| compound | symmetry | functional | remark | conventional cell volume (24 atoms) [Å³] |
|---|---|---|---|---|
| Cr3Co6In2Ga | Immm | HSE06 | doubtful | 361.8 |